| formula | symmetry | case | theory | result |
|---|---|---|---|---|
| MgTe$_{2}$O$_{5}$ | Pbcn, #60 | using r2SCAN+D4 cell and atomic positions | DFT (r2SCAN) | optical permittivity ε$_{opt}$ 4.20 |
| MgCd3O4 | Cmmm | - | DFT (r2SCAN) | optical permittivity ε$_{opt}$ 4.96; ε$_{ion}$ 13.7; real part of the refractive index 2.23; double refraction 0.011; sub-bandgap reflectance 0.145; electronic dipole polarizability 13.3 Å³ per formula unit |